Simulation summary

P6/mmm AlB2(10-11) on P63mc MoN(10-11) / r2SCAN+rVV10 / interfacial work of separation: 2.77 J m-2 / closest atomic contact across the interface: 1.53 Å / contact potential difference (CPD): 0.555 eV
I4/mcm Mo5Si3(100) on Pnnm Pd2B(010) / r2SCAN+rVV10 / interfacial work of separation: 3.63 J m-2 / closest atomic contact across the interface: 2.17 Å / contact potential difference (CPD): -0.36 eV
Pm-3m Ba3SnO(100) on P42/nmc ZrO2(100) / r2SCAN+rVV10 (remark: this method failed a lab check: work of separation) / interfacial work of separation: 1.35 J m-2
P63/mmc Zr(0001) on P6/mmm LaCu2(0001) / r2SCAN+rVV10 / interfacial work of separation: 3.46 J m-2 / closest atomic contact across the interface: 2.56 Å / contact potential difference (CPD): 0.05 eV
Be(0001) on PtCoO2(01−12) (delafossite structure) / r2SCAN+rVV10 (remark: this method failed its lab check) / interfacial work of separation: 2.88 J m-2 / W$_{adh}$ (upper limit 2 × metal surface energy): 2.88 J m-2 / Young–Dupré contact angle: 64 degrees
film of FeNi$_{3}$ (100) on Cu (100), lattice match 2 / r2SCAN+rVV10 / interfacial work of separation: 4.79 J m-2 / closest atomic contact across the interface: 2.49 Å / contact potential difference (CPD): 0.128 eV
Pm-3m Pd3Sn(110) on Pm-3m NiAl(110) / r2SCAN+rVV10 / interfacial work of separation: 3.40 J m-2 / closest atomic contact across the interface: 2.45 Å / contact potential difference (CPD): -0.55 eV
film of V$_{3}$Ge (100) on Lu (10$\bar{1}$1) / r2SCAN+rVV10 / interfacial work of separation: 3.28 J m-2 / closest atomic contact across the interface: 2.82 Å / contact potential difference (CPD): 0.806 eV
film of cubic GeTe (100) on cubic ZrO$_{2}$ (111) / r2SCAN+rVV10 / interfacial work of separation: 0.44 J m-2 / closest atomic contact across the interface: 1.90 Å / interfacial dipole energy: 0.75 eV
film of Sn (100) on TiAl (101), lattice match 2 / r2SCAN+rVV10 / interfacial work of separation: 2.22 J m-2 / closest atomic contact across the interface: 2.76 Å / contact potential difference (CPD): -0.164 eV
Fm-3m ZrB12(100) on Pnnm CuSe2(010) / r2SCAN+rVV10 / interfacial work of separation: 1.54 J m-2 / closest atomic contact across the interface: 2.04 Å / contact potential difference (CPD): -1.31 eV
P63/mmc MoSe2(0001) on Fd-3m Ge(100) / r2SCAN+rVV10 / interfacial work of separation: 0.47 J m-2 / closest atomic contact across the interface: 2.76 Å / interfacial dipole energy: 0.07 eV
film of hexagonal BN (0001) on rhombohedral Ga$_{2}$O$_{3}$ (0001) / r2SCAN+rVV10 / interfacial work of separation: 0.55 J m-2 / closest atomic contact across the interface: 2.53 Å / interfacial dipole energy: -1.44 eV
film of Ni$_{3}$P (110) on rhombohedral GeTe (11$\bar{2}$0) / r2SCAN+rVV10 (remark: this method failed a lab check: work of separation) / interfacial work of separation: 1.45 J m-2
film of BeSe (110) on Ca$_{2}$Ga$_{2}$O$_{5}$ (010) / r2SCAN+rVV10 / interfacial work of separation: 1.71 J m-2 / closest atomic contact across the interface: 1.50 Å / interfacial dipole energy: 1.07 eV
film of Pt (111) on Po (100) / r2SCAN+rVV10 / interfacial work of separation: 2.11 J m-2 / closest atomic contact across the interface: 2.71 Å / contact potential difference (CPD): 1.23 eV
film of CaZn$_{2}$P$_{2}$ (0001) on LaOS (110) / r2SCAN+rVV10 / interfacial work of separation: 0.708 J m-2 / closest atomic contact across the interface: 2.33 Å / interfacial dipole energy: 0.988 eV
film of Ir (110) on SrSn (010), lattice match 2 / r2SCAN+rVV10 / interfacial work of separation: 2.63 J m-2 / closest atomic contact across the interface: 2.71 Å / contact potential difference (CPD): 2.97 eV
Ag(001) on ZnF2(110) (rutile structure) / r2SCAN+rVV10 (remark: this method failed a lab check: a work of adhesion's change between two substrates) / interfacial work of separation: 0.610 J m-2 / W$_{adh}$ (upper limit 2 × metal surface energy): 0.614 J m-2 / Young–Dupré contact angle: 122 degrees
TiN(001) on LiYF4(112) (scheelite structure) / r2SCAN+rVV10 (remark: this method failed a lab check: a work of adhesion's change between two substrates) / interfacial work of separation: 0.64 J m-2 / W$_{adh}$ (upper limit 2 × metal surface energy): 0.64 J m-2 / Young–Dupré contact angle: 130 degrees
R-3m Sb2Te3(0001) on Pnma SrH2(001) / r2SCAN+rVV10 / interfacial work of separation: 0.332 J m-2 / closest atomic contact across the interface: 2.78 Å / interfacial dipole energy: 0.466 eV
film of Sn (100) on NiSb (10$\bar{1}$1) / r2SCAN+rVV10 / interfacial work of separation: 1.89 J m-2 / closest atomic contact across the interface: 2.50 Å / contact potential difference (CPD): -0.492 eV
film of Sr$_{3}$As$_{4}$ (110) on cubic ZnS (100) / r2SCAN+rVV10 / interfacial work of separation: 0.847 J m-2 / closest atomic contact across the interface: 2.34 Å / interfacial dipole energy: -1.16 eV
Fm-3m Pt(111) on P6/mmm NbAu2(10-10) / r2SCAN+rVV10 / interfacial work of separation: 5.45 J m-2 / closest atomic contact across the interface: 2.68 Å / contact potential difference (CPD): 1.80 eV
film of AlTaO$_{4}$ (010) on Sb$_{2}$Te$_{3}$ (0001) / r2SCAN+rVV10 / interfacial work of separation: 0.329 J m-2 / closest atomic contact across the interface: 3.00 Å / interfacial dipole energy: 0.291 eV
film of TiO$_{2}$ (100) [P4$_{2}$/mnm] on PbZrO$_{3}$ (011) / r2SCAN+rVV10 / interfacial work of separation: 1.00 J m-2 / closest atomic contact across the interface: 1.75 Å / interfacial dipole energy: 0.905 eV
film of trigonal Si$_{3}$N$_{4}$ (10$\bar{1}$0) on SnSb$_{2}$Te$_{4}$ (0001) / r2SCAN+rVV10 / interfacial work of separation: 0.862 J m-2 / closest atomic contact across the interface: 2.05 Å / interfacial dipole energy: -0.0762 eV
Fdd2 Sr3As4(110) on C2/m Al2O3(100) / r2SCAN+rVV10 / interfacial work of separation: 0.49 J m-2 / closest atomic contact across the interface: 2.48 Å / interfacial dipole energy: 0.13 eV
film of LaH$_{2}$ (111) on Mg$_{4}$Nb$_{2}$O$_{9}$ (0001) / r2SCAN+rVV10 (remark: this method failed a lab check: work of separation) / interfacial work of separation: 1.64 J m-2
film of Au (111) on Ru (10$\bar{1}$1) / r2SCAN+rVV10 / interfacial work of separation: 3.54 J m-2 / closest atomic contact across the interface: 2.68 Å / contact potential difference (CPD): 0.239 eV
film of YCu$_{5}$ (10$\bar{1}$0) on Sm$_{2}$O$_{2}$S (01$\bar{1}$1) / r2SCAN+rVV10 (remark: this method failed a lab check: work of separation) / interfacial work of separation: 1.37 J m-2
film of BAsO$_{4}$ (100) on Ba$_{2}$HfS$_{4}$ (001) / r2SCAN+rVV10 / interfacial work of separation: 0.411 J m-2 / closest atomic contact across the interface: 2.30 Å / interfacial dipole energy: 2.03 eV